{"formula": "SnGe2Si13", "sg": "P-42m, #111", "xc": "GFN1-xTB (tight binding)", "volume of the unit cell [Å³]": 364.5, "number of formula units Z": 1}
{"formula": "MgZnSi2O6", "sg": "R3, #146", "xc": "MACE-MPA-0+D3(BJ) (machine-learned potential)", "unit cell volume (hexagonal axes, 30 atoms) [Å³]": 269.1}
{"formula": "Co2ZnSn4", "sg": "R-3m", "xc": "r2SCAN meta-GGA", "unit cell volume (hexagonal axes) [Å³]": 400.1, "number of formula units Z": 3}
{"formula": "SiGeBi6O14", "sg": "C2, #5", "xc": "SevenNet-l3i5 (machine-learned potential)", "volume of the unit cell [Å³]": 608.3, "number of formula units Z": 2}
{"formula": "Sr2CdAsSb", "sg": "Cmc21, #36", "xc": "DFT (PBEsol)", "unit-cell volume [Å³]": 608.8, "number of atoms in the cell": 20, "volume per atom [Å³]": 30.44}
{"formula": "WRuIr2", "sg": "P4/mmm, #123", "xc": "r2SCAN meta-GGA", "volume of the unit cell (Z = 1) [Å³]": 57.28}
{"formula": "Hf2Ni2SnGe", "sg": "Pm, #6", "xc": "r2SCAN meta-GGA", "cell volume [Å³]": 421.7, "number of atoms in the cell": 24}
{"formula": "tin nitride (Sn3N4)", "sg": "I-43d, #220", "xc": "DFT-LDA", "cell volume V (Z = 4) [Å³]": 397.7}
{"formula": "YZr2Ga", "sg": "P4/mmm", "xc": "r2SCAN+rVV10", "volume of the conventional unit cell (Z = 1) [Å³]": 87.40, "volume per atom [Å³]": 21.85}
{"formula": "VIr3", "sg": "Pm-3m, #221", "xc": "OFR2", "unit cell volume [Å³]": 54.96, "number of atoms in the cell": 4}
{"formula": "Sm3AgSiS7", "sg": "P63, #173", "xc": "HSE06 hybrid DFT", "volume of the conventional unit cell (Z = 2) [Å³]": 512.9, "volume per atom [Å³]": 21.37}
{"formula": "SiPN3", "sg": "P21, #4", "xc": "r2SCAN meta-GGA", "volume of the conventional unit cell (10 atoms) [Å³]": 112.1}
{"formula": "MgHg6S7", "sg": "R3m", "xc": "DFT (PBEsol)", "unit cell volume (hexagonal axes) [Å³]": 1053, "number of atoms in the cell": 42}
{"formula": "PtInSi", "sg": "F-43m", "xc": "SG4", "volume of the conventional unit cell [Å³]": 226.4, "number of atoms in the cell": 12}
{"formula": "Sr3Zn4Si2", "sg": "C2/m, #12", "xc": "r2SCAN meta-GGA", "conventional cell volume (18 atoms) [Å³]": 435.4}
{"formula": "bcc Sn", "sg": "Im-3m", "xc": "DFT (PBEsol)", "cell volume V (2 atoms) [Å³]": 52.30}